Task: estimate the isotropic Eliashberg theory in r2SCAN result for Y2InZrN2 (P63/mmc) (spin-orbit: if heavy).
Answer: r2SCAN superconducting transition temperature from isotropic Eliashberg theory including any spin-orbit correction 0.0 K

Task: estimate the isotropic Eliashberg theory in r2SCAN result for Pd5Ge (C2/m, no. 12).
Answer: r2SCAN superconducting transition temperature from isotropic Eliashberg theory including any spin-orbit correction 0.0 K